1. CaPdCd2 intermetallic [Pnma]: r2SCAN meta-GGA width of the energy window where the principal components of Re ε differ in sign 0.00 eV, metric chroma (C*) 13, lightness L* 83, a* 2, b* 13, minimum plasma frequency over polarization directions 3.83 eV
2. thorium monotelluride [Fm-3m]: r2SCAN+rVV10 width of the energy window where the principal components of Re ε differ in sign 0.00 eV, metric chroma (C*) 17, lightness L* 69, a* 16, b* 6, minimum plasma frequency over polarization directions 5.30 eV
3. SrC6H [R3m]: r2SCAN+rVV10 width of the energy window where the principal components of Re ε differ in sign 1.29 eV, metric chroma (C*) 51, lightness L* 65, a* 3, b* 51, minimum plasma frequency over polarization directions 1.33 eV
4. Bi3TeS2 [P-3m1]: r2SCAN+rVV10 width of the energy window where the principal components of Re ε differ in sign 0.00 eV, metric chroma (C*) 9, lightness L* 76, a* 1, b* -9, flat-surface solar absorptance 52 %
5. MgVPt2 [P4/mmm]: r2SCAN meta-GGA width of the energy window where the principal components of Re ε differ in sign 0.00 eV, metric chroma (C*) 3, lightness L* 82, a* -2, b* 2, minimum plasma frequency over polarization directions 3.10 eV
6. NiGaAl intermetallic [F-43m]: r2SCAN meta-GGA width of the energy window where the principal components of Re ε differ in sign 0.00 eV, metric chroma (C*) 16, lightness L* 76, a* 12, b* 12, minimum plasma frequency over polarization directions 8.31 eV
7. silver aluminum germanide AgAlGe [Ima2]: r2SCAN meta-GGA width of the energy window where the principal components of Re ε differ in sign 0.00 eV, metric chroma (C*) 1, lightness L* 89, a* 1, b* 0.00, minimum plasma frequency over polarization directions 5.73 eV
8. YCu5Al7 intermetallic [Imm2]: r2SCAN meta-GGA width of the energy window where the principal components of Re ε differ in sign 0.00 eV, metric chroma (C*) 0.00, lightness L* 83, a* 0.00, b* 0.00, minimum plasma frequency over polarization directions 4.09 eV
9. barium nickel silicide BaNi2Si2 [Cmcm]: r2SCAN meta-GGA width of the energy window where the principal components of Re ε differ in sign 0.00 eV, metric chroma (C*) 5, lightness L* 73, a* 1, b* 5, minimum plasma frequency over polarization directions 2.92 eV
10. Li4CoH4 [I4/m]: r2SCAN+rVV10 width of the energy window where the principal components of Re ε differ in sign 0.00 eV, metric chroma (C*) 4, lightness L* 60, a* 0.00, b* -4, minimum plasma frequency over polarization directions 2.81 eV
11. barium nickel antimonide BaNiSb3 [Pm-3m]: r2SCAN+rVV10 width of the energy window where the principal components of Re ε differ in sign 0.00 eV, metric chroma (C*) 10, lightness L* 81, a* 3, b* 9, minimum plasma frequency over polarization directions 5.43 eV
12. Ti2NbRe intermetallic [Fm-3m]: r2SCAN meta-GGA width of the energy window where the principal components of Re ε differ in sign 0.00 eV, metric chroma (C*) 3, lightness L* 75, a* 1, b* -3, minimum plasma frequency over polarization directions 5.27 eV